r2SCAN+rVV10 predicts that Cs3AgSn2Cl9 (P-3m1) has a T_lum (film thickness 10 nm) of 84 %, a hyperbolic bandwidth of 0.21 eV and a mean ε2 over 800–2500 nm (interband only, no Drude term) of 1.2. r2SCAN+rVV10 gives Bi2AgSr (P4/nmm) a T_lum (film thickness 10 nm) of 69 %, a hyperbolic bandwidth of 0.00 eV and a mean ε2 over 800–2500 nm (interband only, no Drude term) of 31. r2SCAN+rVV10 gives PtAg2Br5 (Cmcm) a T_lum (film thickness 10 nm) of 78 %, a hyperbolic bandwidth of 1.57 eV and a mean ε2 over 800–2500 nm (interband only, no Drude term) of 0.48. r2SCAN+rVV10 predicts that BiBa2S3 (Immm) has a T_lum (film thickness 10 nm) of 50 %, a hyperbolic bandwidth of 1.22 eV and a mean ε2 over 800–2500 nm (interband only, no Drude term) of 0.11. DFT-r2SCAN gives AuSc6Se5 (C2/m) a T_lum (film thickness 10 nm) of 49 %, a hyperbolic bandwidth of 0.00 eV and a mean ε2 over 800–2500 nm (interband only, no Drude term) of 30. DFT-r2SCAN predicts that ZrHf5N6 (C2/m) has a T_lum (film thickness 10 nm) of 60 %, a hyperbolic bandwidth of 0.00 eV and a mean ε2 over 800–2500 nm (interband only, no Drude term) of 12. DFT-r2SCAN gives AuBaO2 (P63/mmc) a T_lum (film thickness 10 nm) of 70 %, a hyperbolic bandwidth of 0.17 eV and a mean ε2 over 800–2500 nm (interband only, no Drude term) of 0.38. DFT-r2SCAN gives SrCu2Ga (P63/mmc) a T_lum (film thickness 10 nm) of 47 %, a hyperbolic bandwidth of 0.20 eV and a mean ε2 over 800–2500 nm (interband only, no Drude term) of 16. DFT-r2SCAN gives LiMgPb2 (P4/mmm) a T_lum (film thickness 10 nm) of 48 %, a hyperbolic bandwidth of 0.00 eV and a mean ε2 over 800–2500 nm (interband only, no Drude term) of 25. DFT-r2SCAN predicts that Ag2Ca3 (P4/mbm) has a T_lum (film thickness 10 nm) of 51 %, a hyperbolic bandwidth of 0.00 eV and a mean ε2 over 800–2500 nm (interband only, no Drude term) of 36. r2SCAN+rVV10 predicts that In2Tl3Br6 (C2/m) has a T_lum (film thickness 10 nm) of 78 %, a hyperbolic bandwidth of 0.60 eV and a mean ε2 over 800–2500 nm (interband only, no Drude term) of 0.00. DFT-r2SCAN gives ordered Sr1.5Ca1.5Ag2 (Amm2) a T_lum (film thickness 10 nm) of 49 %, a hyperbolic bandwidth of 0.00 eV and a mean ε2 over 800–2500 nm (interband only, no Drude term) of 38. DFT-r2SCAN predicts that Y4LaSe5 (C2/m) has a T_lum (film thickness 10 nm) of 75 %, a hyperbolic bandwidth of 0.00 eV and a mean ε2 over 800–2500 nm (interband only, no Drude term) of 7.2. DFT-r2SCAN predicts that Zn8Ag3La3 (Immm) has a T_lum (film thickness 10 nm) of 25 %, a hyperbolic bandwidth of 0.00 eV and a mean ε2 over 800–2500 nm (interband only, no Drude term) of 54. DFT-r2SCAN predicts that AgSeF6 (P312) has a T_lum (film thickness 10 nm) of 95 %, a hyperbolic bandwidth of 0.02 eV and a mean ε2 over 800–2500 nm (interband only, no Drude term) of 2.6. DFT-r2SCAN predicts that OsBaH9 (P63/mmc) has a T_lum (film thickness 10 nm) of 64 %, a hyperbolic bandwidth of 0.93 eV and a mean ε2 over 800–2500 nm (interband only, no Drude term) of 3.7. DFT-r2SCAN predicts that Sc2HfZrN4 (P2/m) has a T_lum (film thickness 10 nm) of 90 %, a hyperbolic bandwidth of 0.00 eV and a mean ε2 over 800–2500 nm (interband only, no Drude term) of 1.5. DFT-r2SCAN predicts that Mg2Sb (I4/mmm) has a T_lum (film thickness 10 nm) of 25 %, a hyperbolic bandwidth of 0.06 eV and a mean ε2 over 800–2500 nm (interband only, no Drude term) of 6.4. DFT-r2SCAN predicts that Cu3AsS (P21/m) has a T_lum (film thickness 10 nm) of 73 %, a hyperbolic bandwidth of 0.00 eV and a mean ε2 over 800–2500 nm (interband only, no Drude term) of 27.